First-principles data

- ZrNiAuIn (F-43m): r2SCAN energy of formation -0.42 eV per atom
- PrAuIn (P-62m): r2SCAN (remark: 4f levels left out) calculated band gap with spin-orbit coupling 0.00 eV
- GeSeS (P42/nmc): r²SCAN+D4 bulk modulus 20 GPa
- strontium zinc oxide (Pnma): r2SCAN electron mass (along b) 0.31 m_e, electron mass (along a) 0.36 m_e, electron mass (along c) 0.39 m_e
- LiAlSnSe4 (I-4), (101) surface: r²SCAN+rVV10 (remark: may be polar) surface energy 0.61 J/m²
- Au4SnSiS6 (Cm): r²SCAN+SOC energy of formation -0.31 eV per atom
- calcium zinc phosphate (P-1): r2SCAN volume 12.7 Å³ per atom
- SrPdGa₄ (Pmma): r2SCAN states at the Fermi level per eV per atom of its element (Sr 4d) 0.20, states at the Fermi level per eV per atom of its element (Pd 4d) 0.18, states at the Fermi level per eV per atom of its element (Ga 4s) 0.097, states at the Fermi level per eV per atom of its element (Ga 4p) 0.21
- PdIn3 (Cmcm): r2SCAN energy of formation -0.34 eV per atom
- Cs₆PoO₆ (R-3): HSE06 calculated band gap 2.68 eV
- Ag2PbCl4 (C2/m): r²SCAN+rVV10 band centre from the valence band top (filled shells, Cl 3p) -2.54 eV
- film of Fm-3m Pd(111) on C2/c Y₂MoO₆(110): r²SCAN+rVV10 (remark: this method failed a lab check: work of separation) work of separation 0.68 J/m²